Calculated properties

rhombohedral Hf4Os5Sn (R-3m) by r²SCAN → conventional cell volume (hexagonal axes) 509.1 Å³, number of atoms in the cell 30
cubic FeCoAlSi (F-43m) by r²SCAN → conventional cell volume 170.9 Å³, number of formula units Z 4, volume per atom 10.68 Å³
Ge10Te3 (Im-3) by r²SCAN+rVV10 → conventional cell volume 1285 Å³, number of formula units Z 4
tetragonal Nb4WSi (P4/mcc) by LDA → conventional cell volume 200.0 Å³, number of formula units Z 2, volume per atom 16.67 Å³
rhombohedral SrAu2Zn (R-3m) by optPBE-vdW → conventional cell volume (hexagonal axes) 289.3 Å³, number of atoms in the cell 12, volume per atom 24.10 Å³
monoclinic BaSrAg2H6 (C2/c) by r²SCAN → conventional cell volume 619.2 Å³, number of formula units Z 4, volume per atom 15.48 Å³
beta-iron monoboride (Pnma) by r²SCAN → conventional cell volume 65.04 Å³, number of formula units Z 4, volume per atom 8.130 Å³
CeNiIr4 (R3m) by r²SCAN → conventional cell volume (hexagonal axes, Z = 3) 291.8 Å³
cubic diamond (carbon) by CHGNet 0.3.0+D3(BJ) (machine-learned potential) → conventional cell volume 44.85 Å³, number of atoms in the cell 8
tetragonal YNbCu2Si4 (P4mm) by GGA-PBEsol → conventional cell volume 123.8 Å³, number of formula units Z 1
trigonal V2MoS5Te (P3m1) by r²SCAN+D3(BJ) → conventional cell volume 168.1 Å³, number of formula units Z 1
rhombohedral La6MoO12 (R-3) by r²SCAN → conventional cell volume (hexagonal axes, Z = 3) 912.1 Å³